{"compound": "CaIn2O4", "space_group": "No. 227", "method": "r²SCAN shifted to the HSE06 gap", "photon energy hν at the 10 per micron onset of direct absorption [eV]": 4.75, "direct optical absorption coefficient α at λ = 589 nm [per μm]": 0.00, "limiting efficiency of a 0.5-micrometre-thick solar cell based on the direct absorption spectrum [%]": 0.0}
{"compound": "AgIrF5", "space_group": "No. 15", "method": "r²SCAN shifted to the HSE06 gap", "theoretical energy difference ΔE (absorption onset minus band gap) [eV]": 0.06, "photon energy hν at the 10 per micron onset of direct absorption [eV]": 2.18, "limiting efficiency of a 0.5-micrometre-thick solar cell based on the direct absorption spectrum [%]": 20.1}
{"compound": "Ba2SrPd4Sn3", "space_group": "No. 115", "method": "r2SCAN", "Ba 5d PDOS at EF (states/eV/Ba atom)": 0.65, "Sr 4d PDOS at EF (states/eV/Sr atom)": 0.38, "Pd 4d PDOS at EF (states/eV/Pd atom)": 0.26, "Sn 5s PDOS at EF (states/eV/Sn atom)": 0.047, "Sn 5p PDOS at EF (states/eV/Sn atom)": 0.78}
{"compound": "Mg2Sb2O7", "space_group": "No. 12", "method": "PBEsol", "frequency of the lowest Γ-point optical mode (negative values denote imaginary frequencies) [cm^-1]": 27.21, "⟨ε∞⟩": 3.554, "mean long-wavelength refractive index": 1.885}
{"compound": "CaO", "space_group": "P63/mmc", "observed": "CaO (rock-salt, Fm-3m): band gap 7.09 eV", "method": "r2SCAN", "theoretical bandgap [eV]": 3.63}
{"compound": "LiAgZrSe3", "space_group": "No. 11", "method": "r2SCAN", "electron effective mass along b [m0]": 0.56, "effective mass of electrons at an angle of 4° to the normal of the (100) plane [m0]": 2.1, "electron mass 4° off the c-axis [m0]": 11}
{"compound": "Ce4N2Se3", "space_group": "No. 62", "method": "r2SCAN", "theoretical bandgap [eV]": 0.28}
{"compound": "Bi2S2Se", "space_group": "No. 71", "method": "optB86b-vdW", "theoretical Eg (direct) [eV]": 0.909}
{"compound": "BaCaCuSb2", "space_group": "No. 36", "method": "r²SCAN+rVV10", "avg. Bader charge (Ba) [e]": 1.28, "avg. Bader charge (Ca) [e]": 1.36, "avg. Bader charge (Cu) [e]": -0.14, "avg. Bader charge (Sb) [e]": -1.25}
{"compound": "K2V3Br8", "space_group": "No. 12", "method": "r²SCAN+U+rVV10", "hull distance [meV/atom]": 41, "theoretical density [g cm⁻³]": 3.68}
{"compound": "Ti2V3Cr", "space_group": "No. 166", "method": "r²SCAN with spin–orbit coupling", "Ti orbital moment for magnetization along the c axis [μB]": -0.003, "V orbital moment for magnetization along the c axis [μB]": -0.008, "Ti orbital magnetic moment (spin quantization axis along a) [μB]": -0.005, "V orbital magnetic moment (spin quantization axis along a) [μB]": -0.007}
{"compound": "Sr5La3Ga2V6O24", "space_group": "No. 8", "method": "PBEsol", "max. atomic moment [μB]": 0.86, "μ0M [T]": 0.18, "magnitude of the spin polarization at the Fermi level [%]": 93, "energy of the lowest non-ferromagnetic order relative to the ferromagnetic state [meV per magnetic atom]": 11}